{"formula": "SrP", "sg": "Fm-3m, cubic", "xc": "LDA", "remark": "doubtful: it includes the strain energy of another functional's geometry", "energy relative to the C2/m structure [meV/atom]": 220.9}
{"formula": "C (carbon)", "sg": "Fd-3m, cubic", "xc": "LCBOP (force field)", "energy relative to the C2/m structure [meV/atom]": -270.5}